Crystal, Space group, Functional, Average N-site bond length (4 nearest neighbors) [Å]
Al₅GaN₂PSb₃, Cm, r2SCAN meta-GGA, 2.073